First-principles data

Formula; Space group; Case; lab value; Method; Remark; Result
Y3CuAl3Ge2; P-62m; (10-10) surface, 18.1 Å film; -; PBEsol; -; "mean distance to the nearest neighbour 2.693 Å; distance between the film's outermost nuclei 16.73 Å; shortest distance between two atoms 2.580 Å"
LiCu3Br4; I-42m; -; -; r2SCAN; -; "mean Bader charge (Li) 0.90 e; mean Bader charge (Cu) 0.53 e; mean Bader charge (Br) -0.62 e"
Pt2Ga; P63/mmc, no. 194; -; -; r2SCAN; -; mean interband ε2 from 800 to 2500 nm 31
KNaLaNbO5; P4/nmm, no. 129; Ba dopant on a K site; -; r2SCAN with HSE06 band edges; further charges may be stable; "unpaired electrons (charge +1) 0.00; unpaired electrons (charge 0) 1"
Gd2AuAl6Si4; R-3m, no. 166; -; -; r2SCAN; -; states at the Fermi level 0.25 per eV per atom
RbZn2(HPO4)(PO4); P-1; Rb vacancy; -; DD-RSH-CAM; further charges may be stable; "transition level above valence band (0/-1) 2.79 eV; transition level below conduction band (0/-1) 6.36 eV"
TaNi2Pt8; C2/m; -; -; r2SCAN; -; "plasma frequency 3.03 eV; rms Fermi velocity 2.37 ×10⁵ m/s; resistivity times mean free path 14.5 ×10⁻¹⁶ Ω m²; lowest plasma frequency 2.77 eV; highest plasma frequency 3.16 eV; resistivity times mean free path along best axis 12.7 ×10⁻¹⁶ Ω m²"
TaIrSi; F-43m, no. 216; -1.5% biaxial strain in the (001) plane; -; r2SCAN; -; "lowest optical phonon at the zone centre (negative if imaginary) 202.9 cm⁻¹; mean lattice thermal conductivity at 300 K 50.43 W/(m K); lattice thermal conductivity across the c axis at 300 K 51.01 W/(m K); lattice thermal conductivity along the c axis at 300 K 49.27 W/(m K); mean lattice thermal conductivity at 300 K with a single isotope of each element 51.08 W/(m K)"
P63/mcm Zr5Ge3(0001) on P63/mmc WS2(0001); -; -; -; r2SCAN+rVV10; -; "shortest distance across 2.66 Å; interface dipole -1.30 eV"
anatase TiO2; -; -2% biaxial strain in the (001) plane; -; GFN1-xTB (tight binding); -; "energy relative to the unstrained cell 5.577 meV/atom; mean in-plane stress, positive in tension -4.366 GPa"
CoRh2Te6; C2/m, no. 12; -; -; r2SCAN+rVV10; -; net moment 0.00 μB per atom
PbGe3Si; Imm2, no. 44; -1.5% uniaxial strain along [010]; -; PBEsol; -; "density of states within about 0.2 eV of the Fermi level 0.117 states/eV per atom; energy relative to the unstrained cell 1.328 meV/atom; uniaxial stress, positive in tension -1.017 GPa"
Na2Cu2Si4O11; P-1; -; -; r2SCAN; -; net moment 0.00 μB per atom
Fe3Al2Si3; P-1, no. 2; (001) surface, terminated by Si over Fe, from the bulk band edges; -; r2SCAN; -; surface ionization energy 4.48 eV
LiBa2TcH6; P-3m1, no. 164; -; -; r2SCAN shifted to the HSE06 gap; -; "refractive index at long wavelengths 2.30; electronic permittivity 5.31; refractive index at 589 nm 2.49; birefringence at long wavelengths 0.176; birefringence at 589 nm 0.259; onset of direct absorption at 1 per μm 2.78 eV"
Hf2ZrIrAu2Al3; Amm2, no. 38; Nb dopant on a Zr site, 1 in 4; -; r2SCAN; -; "lattice constant a 4.108 Å; lattice constant b 11.65 Å; lattice constant c 6.684 Å; mean distance from the doped site to its 11 nearest neighbours 2.991 Å; change in volume per atom -0.638 %"
BiSiF7; P21; -; -; r2SCAN; -; theoretical band gap 6.17 eV
HfZr4Ag; P4/mmm; -; -; PET-OMat-S (machine-learned potential); -; "elastic constant C44 58.64 GPa; Poisson's ratio (Hill average) 0.322; longitudinal speed of sound in a polycrystal 4.171 km/s; transverse speed of sound in a polycrystal 2.136 km/s; elastic Debye temperature 253.9 K"
Y4Al4O11; P1, no. 1; conduction electrons; -; HSE06 + SOC; -; "Seebeck coefficient at 300 K (doping 1e+18 per cm³) -611 μV/K; Seebeck coefficient at 300 K (doping 1e+19 per cm³) -413 μV/K; Seebeck coefficient at 300 K (doping 1e+20 per cm³) -220 μV/K; Seebeck coefficient at 300 K (doping 1e+21 per cm³) -75 μV/K"
CaPdP2O7; Imma, no. 74; Cl dopant on an O site, site 16j at 0.22 0.14 0.44; -; r2SCAN with HSE06 band edges; -; "zero phonon line (electron capture at charge +1) 1.34 eV; relaxation energy (electron capture at charge +1) 0.65 eV; classical barrier to nonradiative capture (electron capture at charge +1) 0.18 eV; emission peak if radiative (electron capture at charge +1) 0.69 eV"
Ti2Ni4ZnAl; P-3m1, no. 164; on the lattice of Hf2Ni4ZnAl; -; LDA; -; density of states within about 0.2 eV of the Fermi level 0.824 states/eV per atom
Ba6Te3SeS2; C2/m; N on Se's site; -; r2SCAN+rVV10 with HSE06 band edges; -; "zero phonon line (hole capture at charge -1) 1.31 eV; relaxation energy (hole capture at charge -1) 0.58 eV; mean phonon energy (hole capture at charge -1) 15 meV; lower bound on the Huang Rhys factor (hole capture at charge -1) 39.2; classical barrier to nonradiative capture (hole capture at charge -1) 0.23 eV; emission peak if radiative (hole capture at charge -1) 0.73 eV"
largely disordered strontium/a-Al2O3, with 2 interfacial O atoms per nm²; -; -; -; r2SCAN with HSE06 band edges; "a learned potential made the glass; doubtful"; hole barrier 5.316 eV
Mg(ClO4)2; P21/c; -; density = 2.6 g/cm³ (given as specific gravity); r2SCAN; -; "energy above hull 83 meV/atom; cohesive energy 2.99 eV/atom; density 2.62 g/cm³"